Computed values

Compound; Space group; Method; Result
titanium sulfide TiS; P-6m2; AM05; "volume of the conventional unit cell 28.78 Å³; number of atoms in the cell 2"
magnesium cadmium sulfide MgCd₃S₄; P-4m2; vdW-DF2; "volume of the conventional unit cell 214.3 Å³; number of formula units Z 1; volume per atom 26.79 Å³"
Rb4BeP2; R-3m; r2SCAN; "volume of the conventional unit cell (hexagonal axes) 761.0 Å³; number of formula units Z 3"
MgTi3N; Pm-3m; TPSS; volume of the conventional unit cell (5 atoms) 73.14 Å³
SiSeS; Ima2; PBE+D3(BJ); "volume of the conventional unit cell 304.5 Å³; number of atoms in the cell 12"
tin lead zirconium oxide SnPbZr₂O₆; Pmm2; MACE-MPA-0 (machine-learned potential); "volume of the conventional unit cell 151.8 Å³; number of atoms in the cell 10"
Al₄PAs₂Sb; Pm; PBEsol; "volume of the conventional unit cell 189.7 Å³; number of atoms in the cell 8"
AgAl7; Fmmm; r²SCAN+SOC; volume of the conventional unit cell (Z = 4) 518.6 Å³